Simulation summary

Within DFT (r2SCAN), Sr₂Zn₃AlSi₄ (P4̄m2) is found to have an ε2^inter(3 eV) of 25 and an ε2^inter(5 eV) of 7.1. Within PET-OMAD-S (machine-learned potential), zeta′-Au₅Sn (at 15 GPa) is found to have a wavenumber of the lowest-lying optical phonon at the Brillouin zone centre (negative if imaginary) of 50.83 cm^-1. BaPt2Ge2 (C2/c) was studied in DFT (r2SCAN), where its bare Drude plasma energy equals 2.87 eV, its minimum principal-axis bare plasma energy ħω_p,min equals 2.48 eV, its energy of the lowest plasmon mode equals 12.04 eV, its solar absorptivity of the opaque material equals 49 %, its light transmittance τv of a 10 nm layer equals 34 % and its hyperbolic bandwidth equals 0.00 eV. Within hybrid DFT (HSE06), a complex of O at the F position and interstitial F (O_{F}–Fᵢ) in fluorite CaF₂ (remark: O_F–F_i(-2) is lower with its parts further apart) is found to have an E_bind (> 0 is attractive) for n-type limit, EF = Ec of -0.43 eV. Experiment gives Gd2Co17 (R-3m) a density of 8.87 g/cm³ (Th2Zn17 type, single crystal). Within DFT (r2SCAN), Gd2Co17 (R-3m) is found to have a volumetric mass density of 9.11 g/cm3. Hf₂CoN₂ (I4/mmm) was studied in PBEsol+DMFT, where its largest screened d-shell local moment in the paramagnetic phase equals 0.388 μ_B, its maximum short-time (τ = 0) d-shell moment equals 1.406 μ_B and its quasiparticle mass renormalisation equals 1.736. ZnMnCl6 (P-31m) was studied in hybrid DFT (HSE06), where its calculated energy band gap equals 2.1 eV. Cs4Rb4ZnHgBi4 (C2/m) (at 0.5 GPa) was studied in DFT (r2SCAN), where its mean atomic volume equals 52 Å^3/atom. C2H8CdN4O8Re2S2 (P21/c) was studied in r2SCAN+rVV10, where its average QTAIM atomic volume of S equals 29.2 Å³. RbTlIn₂Cl₄ (P2/m) (biaxially strained by +1.2% in the (010) plane) was studied in OFR2, where its mean atomic volume equals 32 Å^3/atom. Within r2SCAN shifted to the HSE06 gap + spin-orbit coupling, Ra₃Ir₂H₁₂ (P3̄m1) is found to have a real part of the refractive index at 589 nm with the electric field perpendicular to c of 2.03 and a nc(589 nm) of 2.02. A film, in (001) orientation, of HfNb₆Mo₂ (approximately 9 Å thick, indexed in the unit cell of the ordered structure) was studied in hybrid DFT (HSE06), where its DOS within ~0.2 eV of EF equals 0.673 states/eV per atom. half-Heusler NbCoSb was studied in G₀W₀@r2SCAN, where its G0W0 quasiparticle lifetime of electrons 2 eV above the Fermi level equals 2.6 fs, its G0W0 electron inelastic mean free path at 2 eV equals 1.4 nm, its G0W0 electron inelastic mean free path at 5 eV equals 1.4 nm, its τh at 2 eV (G₀W₀) equals 9.8 fs and its inelastic mean free path (IMFP) of 2 eV holes from G₀W₀ equals 1.9 nm. Within r2SCAN+rVV10, GeSiAs2 (R3m) is found to have a magnetic moment of 0.0 μ_B/atom. Within DFT (r2SCAN), MgPt₉Al₂ (P4/mmm) (remark: metallic, and in good metals electrons carry most of the heat) is found to have a bulk-to-shear modulus ratio of 2.49, a vl of 4.57 km/s, a shear sound velocity of 2.34 km/s, an average sound velocity of 2.62 km/s, a ΘD of 317 K and a κL,min of 0.85 W/mK. C₂₈H₃₂B₂N₈O₂S₄U (P1̄) was studied in r2SCAN+rVV10 shifted to the HSE06 gap, where its calculated absorption onset energy minus bandgap equals 0.40 eV, its absorption threshold for vertical transitions at α = 10 μm⁻¹ equals 3.51 eV, its direct absorption coefficient at 589 nm equals 0.00 per μm and its photovoltaic efficiency limit of a 0.5 μm film from direct optical transitions equals 3.1 %. Within DFT (PBEsol), AgFeI4 (I-4) (remark: not the ground state) is found to have a wavenumber of the lowest-lying optical phonon at the Brillouin zone centre (negative if imaginary) of 28.85 cm^-1. Within DFT (r2SCAN), Ca₂YPt₇P₃ (I4̄m2) is found to have a C11 of 220 GPa, a C12 of 120 GPa, a C13 of 120 GPa, a C33 of 238 GPa, a C44 of 56.5 GPa and a C66 of 48.3 GPa. BiScSe (P4/nmm) was studied in r2SCAN+rVV10, where its CIELAB lightness L* equals 72, its redness (a*) equals 3, its b* (CIELAB color) equals 11 and its C* equals 11. ordered Cd₀.₅Zn₀.₅Te (Cm) was studied in r2SCAN+rVV10, where its electron band mass equals 0.11 mₑ. Within DFT-LDA, Pd₃In (Pm3̄m) is found to have a mean atomic volume of 15 Å^3/atom. Ir2Pt3 (R-3m) was studied in DFT (r2SCAN), where its mean atomic volume equals 15 Å^3/atom. Within r2SCAN with HSE06's shift, a-Ge₁₀Te₉₀ (remark: a learned potential made the glass; this method failed a lab check: Tauc gap, between like materials) is found to have a calculated Eg (Tauc) of 0.588 eV. ordered Rb₀.₅Na₀.₅N₂ (I4₁/amd) was studied in DFT (r2SCAN), where its minimum N–N interatomic distance equals 1.17 Å, its Na–N nearest-neighbor distance equals 2.41 Å and its Rb–N nearest-neighbor distance equals 3.05 Å.